compound	space group	functional	result
In2GaAlSb4	R3m	PBE	volume of the conventional unit cell (hexagonal axes, 24 atoms) 798.8 Å³; volume per atom 33.28 Å³
Co2PtNi4	Imm2	EAM (force field)	unit cell volume (14 atoms) 159.3 Å³
B3 AlAs	-	SCAN	conventional cell volume 182.7 Å³; number of formula units Z 4
CaMg2Se3	Immm	vdW-DF2	volume of the conventional unit cell 291.1 Å³; number of formula units Z 2
Tl2Mo2O7	C2/c	r2SCAN+rVV10	cell volume 787.2 Å³; number of atoms in the cell 44
WSTe	P-3m1	PBE+D3(BJ)	volume of the unit cell 124.0 Å³; number of formula units Z 2
Rb2Sn2AsBi	P3m1	LAK	unit cell volume 236.6 Å³; number of formula units Z 1
IrCu2Te6	P-31m	r2SCAN	cell volume (9 atoms) 217.4 Å³; volume per atom 24.16 Å³
V2Se	P4/nmm	r2SCAN+rVV10	cell volume V (Z = 2) 95.34 Å³
NiCoS4	P21/c	r2SCAN	volume of the unit cell (12 atoms) 176.4 Å³
K4Cd2PbSn	Amm2	r2SCAN	unit cell volume 612.6 Å³; number of formula units Z 2
TaPt	Cmcm	PBE	cell volume V (Z = 4) 135.0 Å³
TaSCl	P63mc	r2SCAN+rVV10	cell volume V 115.1 Å³; number of formula units Z 2
K4PbO4	P-1	r2SCAN	unit cell volume (18 atoms) 374.8 Å³
BaCuGa2	Cmcm	HSE12s	volume of the conventional unit cell (Z = 4) 375.2 Å³
NbPt3	Pmmn	PET-OMat-S (machine-learned potential)	unit cell volume (Z = 2) 127.6 Å³
VCoSi	F-43m	PBE	volume of the unit cell 158.9 Å³; number of formula units Z 4; volume per atom 13.25 Å³
BeZnO2	I-42d	SevenNet-l3i5 (machine-learned potential)	unit cell volume (16 atoms) 148.7 Å³
Al4As3Sb	Amm2	PET-OMat-S (machine-learned potential)	volume of the unit cell (16 atoms) 402.6 Å³
c-HfO2	-	r2SCAN	cell volume V 127.5 Å³; number of formula units Z 4
ZrIr6Al5	Cmmm	PBEsol	volume of the unit cell (24 atoms) 340.4 Å³
NiSn	P63/mmc	PET-OMat-S (machine-learned potential)	conventional cell volume 69.78 Å³; number of atoms in the cell 4
YZn2Ga	Cmcm	r2SCAN	cell volume V 290.5 Å³; number of formula units Z 4
TaS5	P21/m	rev-vdW-DF2	conventional cell volume (Z = 2) 255.0 Å³